Computed values

We ran HSE06 on a Mg(i) center in beta-magnesium pyrovanadate and found that its ZPL (h⁺ capture at q = +1) is 2.36 eV, its lattice reorganization energy λ (h⁺ capture, initial q = +1) is 1.07 eV, its emission maximum assuming radiative hole capture by a center of charge +1 is 1.29 eV and its emission linewidth at 300 K for hole capture by the +1 charge state is 0.73 eV.
When AgGe (Cmcm) is calculated with OFR2, the density of states N(E) averaged over approximately EF ± 0.2 eV is 0.354 states/eV per atom.